Computed values

crystal & symmetry & case & method & remark & result \\
\hline
Bi$_{2}$O$_{6}$Se & #68 & Sn substitutional on Bi (Sn$_\text{Bi}$) & r2SCAN with HSE06 band edges & further charges may be stable & PL FWHM (300 K, hole capture, initial charge -1) 0.64 eV \\
CdGeO$_{3}$ & #167 & - & PBEsol & doubtful & average electronic part of the relative permittivity 5.209; orientationally averaged refractive index in the long-wavelength limit 2.282 \\
ZnGa2Se3S & P1 & at 600 K & r²SCAN & - & lattice thermal conductivity κ$_{L}$ in the a direction 4.0 W/(m K); lattice thermal conductivity along the b axis 4.1 W/(m K); κ$_{L}$ along c 5.1 W/(m K) \\
RbUP$_{2}$O$_{8}$ & #164 & - & r2SCAN+U shifted to the HSE06 gap & - & ordinary-ray index of refraction at a wavelength of 589 nm 1.70; n$_{c}$(589 nm) 1.73 \\
HfY$_{2}$CaO$_{6}$ & #146 & - & r²SCAN & - & single-crystal elastic constant C15 7.2 GPa \\
anatase (TiO$_{2}$) & - & Y-Al pair (Y$_\text{Ti}$–Al$_\text{Ti}$) & HSE06 & - & binding energy (positive if bound) for Al$_\text{Ti}$′ + Y$_\text{Ti}$′ ⇌ (Al$_\text{Ti}$–Y$_\text{Ti}$)′′ 0.03 eV \\
Mg$_{2}$Hg$_{4}$SeTe$_{5}$ & #8 & - & revPBE0 & - & calculated lowest direct band-gap energy E$_{dir}$ 1.266 eV \\
BiF3 & Pnma & electrons & r2SCAN + spin-orbit coupling & - & Seebeck coefficient at 600 K and a carrier concentration of 1e+18 cm⁻³ -776 uV/K; Seebeck coefficient at 600 K and a carrier concentration of 1e+19 cm⁻³ -578 uV/K; Seebeck coefficient at 600 K and a carrier concentration of 1e+20 cm⁻³ -380 uV/K; Seebeck coefficient at 600 K and a carrier concentration of 1e+21 cm⁻³ -187 uV/K \\